Computed values

Formula, Space group, Theory, Result
Sr2LaSe3, C2/m, r2SCAN+rVV10, resistivity–mean free path product along the worst axis 31.9 ×10⁻¹⁶ Ω m²
La4AlSi3, Pmm2, r²SCAN, resistivity–mean free path product along the worst axis 61.9 ×10⁻¹⁶ Ω m²; spin polarisation of the current -2 %
AgAuSn6, R-3, r²SCAN, resistivity–mean free path product along the worst axis 11.5 ×10⁻¹⁶ Ω m²
Zr2CoNi3Si4, P-4m2, r²SCAN, resistivity–mean free path product along the worst axis 27.0 ×10⁻¹⁶ Ω m²